DFT results

DFT-r2SCAN predicts that Ta6RuRh5 (space group Immm) has a calculated energy band gap of 0.00 eV. DFT-r2SCAN gives Ba2MgIn (space group Cmcm) a compression modulus of 22 GPa. DFT-r2SCAN predicts that LaRu₂SbN (space group Cmcm) has a compression modulus of 149 GPa. DFT-r2SCAN gives BaNbO₂N (space group P4mm) a position of the strongest Raman peak of 311 1/cm, a percentage of the total Raman spectral area in the strongest line of 31, an absolute Raman scattering efficiency of the strongest line of 1000 ×10⁻⁹ per cm per sr, a total Raman scattering efficiency S of 3400 ×10⁻⁹ per cm per sr and a Tr(ε∞)/3 of 5.36. DFT-r2SCAN gives LaCu2In (space group Fm-3m) a vibrational contribution to the free energy at 50 K of 16 meV per atom, a vibrational contribution to the free energy at 100 K of 8 meV per atom, a vibrational contribution to the free energy at 200 K of -23 meV per atom, a vibrational contribution to the free energy at 298 K of -65 meV per atom, a vibrational contribution to the free energy at 600 K of -241 meV per atom and a vibrational contribution to the free energy at 1000 K of -535 meV per atom. DFT-r2SCAN predicts that NbO₂ (space group I4₁/amd) has a Young's modulus of 258 GPa, a transverse contraction ratio of 0.29, a theoretical density of 5.85 g/cm3, an incompressibility K of 184 GPa and an elastic anisotropy (universal index) of 3.3. When NbO2 (I41/a) is measured, the density is 5.9 g/cm³ (X-ray). When NbO2 (tetragonal, I41/a) is measured, the Poisson's ratio is 0.319 (296 K, Hill average from single-crystal constants, ultrasonic pulse) and the bulk modulus is 234.55 GPa (298 K, isothermal, Hill average from single-crystal constants, ultrasonic pulse). DFT-r2SCAN predicts that Cu₆TiMoSe₈ (space group P-42m) has an electronic density of states at the Fermi level N(EF) of 0.12 per eV per atom. DFT-r2SCAN predicts that La₈Y₆Mg (space group R-3) has an average volume per atom of 35.1 Å³/atom. DFT-r2SCAN gives the HfNi₂Ga/N-terminated diamond (001) contact an interface energy per unit area of 2.34 J/m^2. DFT-PBEsol predicts that AcInOTe₂ (space group P4/nmm) (remark: without LO-TO splitting) has a top zone-centre optical mode of 398 1/cm. DFT-r2SCAN predicts that Gd₄PdCd (space group F-43m) has a mean Bader effective charge QB of Gd of 0.87 e, a mean Bader effective charge QB of Pd of -2.15 e and a mean Bader effective charge QB of Cd of -1.33 e. r2SCAN+rVV10 predicts that C12H12N6O4 (space group P-1) has a B/G of 2.40, a longitudinal speed of sound of 3.79 km s⁻¹, a transverse speed of sound of 1.96 km s⁻¹, an average acoustic velocity of 2.19 km s⁻¹, a θ_Debye of 307 K and a theoretical minimum κL of 0.95 W/mK. DFT-PBEsol predicts that Rb2TlInO4 (space group P2/m) (+2% biaxial strain in the (010) plane, other dimensions held) has a total energy per atom referenced to zero strain of 7.403 meV per atom and an average in-plane normal stress (+ tensile, − compressive) of 3.517 GPa. DFT-r2SCAN gives Sr₇Sn(BO₃)₆ (space group R-3) (at 300 K) an ω at 50% κph accumulation (100 nm grains) of 47 1/cm and an ω at 90% κph accumulation (100 nm grains) of 189 1/cm. DFT-r2SCAN predicts that Co2NiGa3 (space group P-3m1) has a shortest Co–Ga distance of 2.46 angstrom and a shortest Ni–Ga distance of 2.48 angstrom. r2SCAN+rVV10 gives TaRh₄Al₅ (space group P4/mmm) an adhesion energy per unit area on Cu(001) calculated with r2SCAN+rVV10 of 3.36 J/m^2. DFT-r2SCAN gives Ba2NiAu (space group Amm2) an unscreened intraband plasma energy of 3.29 eV, a smallest principal value of unscreened ħω_p of 2.41 eV, a lowest plasmon energy of 4.49 eV, a width of the transparent window on the high-energy side of the plasmon of 0.00 eV, a plasmonic figure of merit −ε′/ε″ at 633 nm of 0.02 and a solar absorptance αs (opaque) of 47 %. DFT-HSE06 predicts that LiCuZnSiS4 (space group P-421m) has a total magnetic moment per atom of 0.00 μ_B/atom. DFT-r2SCAN gives Ba₃Mg₉Ag₂ (space group Immm) a worst-axis resistivity scaling figure of merit ρ0 × λ of 28.4 ×10⁻¹⁶ Ω m². r2SCAN with HSE06 band edges predicts that Snᵢ in Ca₂SnO₄ (space group Pbam) (remark: further charges may be stable) has a ZPL position for hole capture by a center of charge +3 of 2.51 eV, a lattice reorganization energy λ (h⁺ capture, initial q = +3) of 1.57 eV, an avg. phonon energy (h⁺ capture at q = +3) of 50 meV, a lower bound on the Huang–Rhys factor S for hole capture in charge state +3 of 31.2, a classical nonradiative hole-trapping barrier (defect charge +3 before capture) of 0.14 eV and an Eem (radiative h⁺ capture, initial charge +3) of 0.95 eV. TPSS gives BaSr₃O₄ (space group Cmmm) an average volume per atom of 18.4 Å³/atom. r2SCAN + SOC gives La₃TiAs₅ (space group P6₃/mcm) (remark: The undoped crystal's own electrons and holes change the coefficient by 10 μV/K or more up to 10²¹ per cm³ at 300 K, up to 10²¹ at 600 K and up to 10²¹ at 900 K, and the second set's often at heavier doping and lower temperature too. Those values hang on the overlap, and on giving electrons and holes the same relaxation time. r2SCAN can close a real gap. HSE06 gives these bands no gap) an intrinsic carrier concentration ni at T = 300 K of 1.7e+21 cm⁻³, an intrinsic carrier concentration ni at T = 600 K of 1.7e+21 cm⁻³ and an intrinsic carrier concentration ni at T = 900 K of 1.8e+21 cm⁻³. r2SCAN+rVV10 predicts that C₁₂H₁₆B₂CaO₆ (space group P-1) has a G of 7.5 GPa, a Young's modulus of 19.7 GPa, a transverse contraction ratio of 0.31, a theoretical density of 1.58 g/cm3, an incompressibility K of 16.2 GPa and an elastic anisotropy (universal index) of 2.8. r2SCAN+U predicts that In₃V₂F₉ (space group R-3c) has an average electron effective mass of 45.00 m_0.